First-principles data

Calculations on LaCrSe3 in Pnma (at a temperature of 300 K) with r²SCAN yield a frequency below which phonons contribute 50% of κ_L of 54 cm⁻¹ and a frequency below which phonons contribute 90% of κ_L of 121 cm⁻¹.